Computed values

* triclinic CoBO3 [P-1]: r²SCAN+U quadrupole coupling size (B) 2.70 MHz, highest NQR line (B) 1.35 MHz
* luzonite-type In0.25Ga0.75N, conduction electrons: r²SCAN + SOC Seebeck coefficient at 900 K (doping 1e+18 per cm³) -386 μV/K, Seebeck coefficient at 900 K (doping 1e+19 per cm³) -200 μV/K, Seebeck coefficient at 900 K (doping 1e+20 per cm³) -71 μV/K
* tetragonal intermetallic La2YCu2 [P4/mbm]: r2SCAN meta-GGA mean Bader charge (La) 1.01 e, mean Bader charge (Y) 0.77 e, mean Bader charge (Cu) -1.40 e
* interface between ReTa and a-Al2O3: r²SCAN with HSE06 band edges (remark: a learned potential made the glass; doubtful) hole barrier 4.622 eV
* tetragonal BeCN2 [I-4m2], point defect Fe(Be): r²SCAN with HSE06 band edges (remark: further charges may be stable) unpaired electrons (charge +1) 5, unpaired electrons (charge 0) 4, unpaired electrons (charge -1) 3, unpaired electrons (charge -2) 2, unpaired electrons (charge -3) 5
* 3C-silicon carbide, Ar hopping between interstitial positions, neutral charge state: r2SCAN meta-GGA (remark: this method missed its lab check) migration barrier (in all three dimensions) 1.81 eV
* triclinic C16H10AgF6N4O2Sb [P-1]: r²SCAN + SOC valence spin splitting 0.00 meV, valence spin splitting coefficient α 0.00 eV Å, conduction spin splitting 0.00 meV, conduction spin splitting coefficient α 0.00 eV Å
* monolayer WSe2 on Y(0001): r²SCAN+rVV10 unrelaxed work of separation 1.924 J/m², spacing 2.417 Å, work function of the contact 3.341 eV, change of vacuum level on adding the sheet 1.077 eV